Task: estimate the PBEsol result for Fr2RbH3 (space group I4/mmm).
Answer: unit cell volume 363.0 Å³, number of atoms in the cell 12 and volume per atom 30.25 Å³

Task: estimate the PBEsol result for YAuSiH (space group P3m1).
Answer: unit cell volume 60.12 Å³, number of formula units Z 1 and volume per atom 15.03 Å³

Q: What does r2SCAN give for ZrCu2Zn (space group Fm-3m)?
A: The unit-cell volume is 233.8 Å³ and the number of formula units Z is 4.

Task: estimate the r2SCAN result for LiVIrGa (space group F-43m).
Answer: unit-cell volume 210.1 Å³, number of atoms in the cell 16 and volume per atom 13.13 Å³

Q: What does PBEsol give for CdZnO2 (space group P3m1)?
A: The conventional cell volume is 55.76 Å³, the number of formula units Z is 1 and the volume per atom is 13.94 Å³.

Q: What does r²SCAN+rVV10 give for Rb2TeSe4 (space group C2/m)?
A: The conventional cell volume is 445.9 Å³ and the number of formula units Z is 2.

Task: estimate the MACE-MPA-0 (machine-learned potential) result for Ba2ZrSnO6 (space group P4/mmm).
Answer: unit cell volume 150.5 Å³, number of atoms in the cell 10 and volume per atom 15.05 Å³

Q: What does r²SCAN+U give for SrNiO3 (space group P63mc)?
A: The cell volume is 119.7 Å³ and the number of atoms in the cell is 10.